First-principles data

When CsCdBr₂F [P4/mmm] is calculated with r2SCAN+rVV10 shifted to the HSE06 gap, the n(0) is 1.83, the high-frequency dielectric constant ε∞ is 3.33, the refractive index at 589 nm is 1.87, the long-wavelength Δn is 0.123, the optical birefringence at 589 nm is 0.144 and the Abbe number Vd is 26.
We ran r2SCAN on NbV [Pm-3m] and found that its 4d-projected electron count per Nb site in the occupied bands is 4.4, its Nb 4d-band center vs. EF (occupied states) is -1.95 eV, its 3d-projected electron count per V site in the occupied bands is 3.8 and its V 3d-band center vs. EF (occupied states) is -1.57 eV.
When Bi₃InSe₆ [P2₁/m] is calculated with r2SCAN+rVV10, the nearest-neighbour bond length d(In–Se) is 2.70 Å and the nearest-neighbour bond length d(Bi–Se) is 2.73 Å.
We ran MS2 on Sr2AgAl [P4/mmm] and found that its calculated energy band gap is 0.00 eV.
When V₁₂AuAl₃ [Pmmm] is calculated with r2SCAN, the average atomic basin volume of vanadium from Bader analysis is 13.1 Å³, the average atomic basin volume of gold from Bader analysis is 22.5 Å³ and the average atomic basin volume of aluminum from Bader analysis is 15.1 Å³.
We ran r2SCAN+rVV10 on PtH₂I₆ [C2/c] and found that its nearest-neighbour bond length d(H–I) is 1.64 Å and its nearest-neighbour bond length d(Pt–I) is 2.67 Å.
When laitakarite (Bi4Se3) [R-3m] is calculated with HSE06, the calculated energy band gap is 0.00 eV.
We ran HSE06+D3 on SiTe [Pnma] and found that its net magnetization is 0.00 Bohr magnetons per atom.
We ran r2SCAN+U on CuPd₂PtO₆ [Cmmm] and found that its 2p-projected electron count per O site in the occupied bands is 4.9 and its O 2p-band center vs. EF (occupied states) is -4.68 eV.
When Cs₃(B₁₂H₁₂)Cl(10-11) [R-3m] (a half layer of Cs₂Cl termination above H, from the bulk band edges) is calculated with HSE06, the surface ionisation energy is 6.26 eV.
When SmRu₃B₂ [P6/mmm] is calculated with r2SCAN, the CIELAB lightness L* is 73, the a* coordinate in CIELAB color space is 9, the b* is 2 and the chroma (C*ab) is 9.
We ran r2SCAN on LaSn2 [Cmcm] and found that its cell volume per atom is 30.3 A^3/atom.